CdC$_{2}$O$_{2}$N$_{2}$H$_{6}$I$_{2}$ (P$\bar{1}$)
functional: r2SCAN and r2SCAN+rVV10
ω$_{LO}$,max: 3583 cm^-1

Tm$_{2}$SrO$_{4}$ (Pnma), 300 K
functional: DFT (r2SCAN)
3rd-order/2nd-order force ratio in percent for thermal displacements with classical statistics: 15
percent of heat-carrying phonon scattering due to four-phonon processes: 6
100 × κ$_{C}$/(κ$_{P}$ + κ$_{C}$): 7

amorphous Si57N43 at 2.342 g/cm³
functional: r2SCAN with HSE06's shift
remark: a learned potential made the glass; this method failed a lab check: refractive index
real part of the refractive index at 633 nm: 2.773

GaSiO3 (P-31m)
functional: derived from r2SCAN and from AFQMC on cohesion (with the RPA's size correction)
AFQMC cohesive energy density: 0.498 eV/Å³